Computed values

Ge₉Se₁₆F₄ (I4̄, tetragonal)
functional: HSE06
calculated min. direct gap: 2.60 eV

RbTiSnCl₆ (C2, monoclinic)
functional: HSE06
calculated min. direct gap: 2.77 eV
calculated fundamental gap including spin–orbit effects: 2.72 eV

spinel Lu₂MgSe₄
functional: HSE06
calculated min. direct gap: 2.27 eV
calculated fundamental gap including spin–orbit effects: 2.10 eV
calculated direct gap E_g,dir with spin-orbit coupling included: 2.10 eV

Cd(OH)F (P-3m1)
functional: HSE06+D3
calculated min. direct gap: 4.01 eV
calculated fundamental gap including spin–orbit effects: 3.99 eV
calculated density: 5.33 g/cm³
energy relative to competing phases: 100 meV per atom